compound & space group & system & theory & remark & result \\
\hline
CrCdInF$_6$ & P312 & - & DFT (PBEsol) & - & minimum optical phonon frequency ω$_{min}$ at the Γ point (imaginary modes negative) 54.03 cm⁻¹ \\
NaAgO$_2$ & C2/c & - & DFT (PBEsol) & - & ε$_s$ 7.7 \\
amorphous C73H14Si13 at 2.051 g/cm³ & - & - & r2SCAN+rVV10 & a learned potential made the glass & vibrational specific heat (harmonic, T = 100 K) 0.191 J/g·K; vibrational specific heat (harmonic, T = 150 K) 0.353 J/g·K; vibrational specific heat (harmonic, T = 200 K) 0.516 J/g·K; vibrational specific heat (harmonic, T = 250 K) 0.672 J/g·K; vibrational specific heat (harmonic, T = 300 K) 0.815 J/g·K; vibrational specific heat (harmonic, T = 400 K) 1.06 J/g·K \\
Cu2GaAlTe4 & I-42m & at 300 K & r2SCAN+rVV10 & - & percentage ratio of third-order to harmonic forces under classical thermal sampling 20; percent of heat-carrying phonon scattering due to four-phonon processes 18; percentage of κ$_{lat}$ carried by phonon coherences 1 \\
BaPtCuZn & R3m & - & DFT (r2SCAN) & - & Ba 5d partial density of states at the Fermi level per eV per Ba atom 0.55; Pt 5d partial density of states at the Fermi level per eV per Pt atom 0.22; Cu 3d partial density of states at the Fermi level per eV per Cu atom 0.089; Zn 3d partial density of states at the Fermi level per eV per Zn atom 0.011 \\
Hf$_2$Ag$_5$ & I4/mmm & - & AM05 & - & DOS within ~0.2 eV of E$_F$ 0.357 states/eV per atom \\
La$_2$TaNbO$_8$ & P2 & - & MGGAC & - & calculated band gap 4.20 eV \\
TlPd(SO4)2 & P-1 & - & DFT (r2SCAN) & - & mean Tl Bader volume 30.2 Å^3; mean Pd Bader volume 12.4 Å^3; mean S Bader volume 3.6 Å^3; mean O Bader volume 14.6 Å^3 \\
Al3NPAs & Imm2 & - & r2SCAN0 & - & calculated band gap 2.15 eV \\
Na$_2$BaNpCl$_8$ & P2/m & - & r2SCAN+U & - & mean Na Bader volume 10.1 Å^3; mean Ba Bader volume 28.2 Å^3; mean Np Bader volume 18.4 Å^3; mean Cl Bader volume 37.0 Å^3 \\
KMn(CN)$_3$ & P2$_1$/c & - & DFT (r2SCAN) & - & elastic constant C$_{46}$ 3.3 GPa \\
Al$_2$O$_3$-HfO$_2$ glass (molar ratio 55:45) & - & - & r2SCAN+rVV10 & a learned potential made the glass & mass per unit volume 5.414 g cm⁻³; E 147 GPa; average cation CN 5.08; bond length (mean) 1.914 angstrom; E$_{form}$ -3.36 eV/atom \\